First-principles data

ScUS3 in Cmcm by r²SCAN → splitting between the top valence band and the next same-spin band 0.11 eV
tetragonal Cu3GdPb2Sr2O8 in P4/mmm by r²SCAN → splitting between the top valence band and the next same-spin band 0.00 eV
orthorhombic SnBa6Ge2 in Immm by r²SCAN → splitting between the top valence band and the next same-spin band 0.09 eV
orthorhombic NiTeS in Pmn21 by r²SCAN → splitting between the top valence band and the next same-spin band 0.07 eV